Calculated properties

According to r2SCAN meta-GGA, tetragonal CrPd₁₂Te₃ (#123) has an E_f of -0.2 eV atom⁻¹. At the r2SCAN meta-GGA level, cubic Ir₄LaMg (#216) shows an E_f of -0.5 eV atom⁻¹. At the r2SCAN meta-GGA level, tetragonal Na₂NbO₁₁Si₄ (#87) shows an E_f of -2.8 eV atom⁻¹. According to r2SCAN+D3(BJ), monoclinic HfS₃SeTa (#8) has an E_f of -1.4 eV atom⁻¹. At the PET-OMat-S (machine-learned potential) level, SrNi2Si (Pmmn) shows an E_f of -0.5 eV atom⁻¹. At the r2SCAN meta-GGA level, Mo3Ge2 (P4132) shows an E_f of 0.3 eV atom⁻¹. At the r2SCAN meta-GGA level, Cu3Ge (I4/mmm) shows an E_f of 0.0 eV atom⁻¹. According to r2SCANh, Zn15Sn(CN2)16 (C2) has an E_f of -0.1 eV atom⁻¹. At the r2SCAN meta-GGA level, orthorhombic Ba₆In₅Zn (#65) shows an E_f of -0.5 eV atom⁻¹. At the r2SCAN+U level, CaFeO(AsO4) (C2/c) shows an E_f of -2.1 eV atom⁻¹. At the r2SCAN+rVV10 level, trigonal BaCu₂GeSe₄ (#152) shows an E_f of -0.8 eV atom⁻¹. At the rev-vdW-DF2 level, trigonal ordered ZrS₀.₂SeTe₀.₈ (#156) shows an E_f of -1.2 eV atom⁻¹. At the rev-vdW-DF2 level, trigonal Bi₂La₃Se₄Sr₃ (#164) shows an E_f of -1.7 eV atom⁻¹. According to r2SCAN+rVV10, monoclinic HoRb₂SmTe₄ (#10) has an E_f of -1.7 eV atom⁻¹. According to r2SCAN+rVV10, orthorhombic In₃La₇N₂ (#65) has an E_f of -1.0 eV atom⁻¹. At the r2SCAN+rVV10 level, Na3TlCe2Se6 (C2/m) shows an E_f of -1.5 eV atom⁻¹. According to r2SCAN meta-GGA, orthorhombic copper silver selenide (#63) has an E_f of -0.1 eV atom⁻¹. According to r2SCAN meta-GGA, Zr2Pt2AlSb (I-42d) has an E_f of -1.2 eV atom⁻¹. According to r2SCAN+rVV10, monoclinic C₇H₃NO₄Pb (#14) has an E_f of -0.5 eV atom⁻¹. According to HSE06 hybrid DFT, double perovskite barium nickel tungstate has an E_f of -2.5 eV atom⁻¹. According to r2SCAN meta-GGA, Ca2Pd3AlSi4 (P-4m2) has an E_f of -0.7 eV atom⁻¹. At the DFT (PBEsol) level, monoclinic MgSe₄W (#13) shows an E_f of -0.4 eV atom⁻¹. According to r2SCAN meta-GGA, monoclinic Bi₃ClO₄ (#15) has an E_f of -1.4 eV atom⁻¹. At the r2SCAN meta-GGA level, monoclinic B₂Ga₃Nb (#5) shows an E_f of -0.3 eV atom⁻¹. At the DFT (PBEsol) level, orthorhombic Ag₂Cu₂EuGe₄Sr (#21) shows an E_f of -0.4 eV atom⁻¹. According to r2SCAN meta-GGA, tetragonal AlFeRuV (#129) has an E_f of -0.5 eV atom⁻¹. According to DFT (PBEsol), orthorhombic AgCu₂ (#63) has an E_f of 0.1 eV atom⁻¹. At the r2SCAN+rVV10 level, triclinic C₂₂H₂₉BO₄ (#1) shows an E_f of -0.3 eV atom⁻¹. At the DFT-LDA level, orthorhombic CdCu₂GeSe₂Te₂ (#42) (remark: doubtful: it includes the strain energy of another functional's geometry) shows an E_f of -0.1 eV atom⁻¹. According to DFT-LDA, rhombohedral BiMg₂O₆Y (#146) has an E_f of -2.7 eV atom⁻¹. According to r2SCAN+rVV10, NiCo2Ta3Te6 (P31m) has an E_f of -0.4 eV atom⁻¹. According to DFT (PBEsol), tetragonal AsIn₄NP₂ (#115) has an E_f of -0.1 eV atom⁻¹.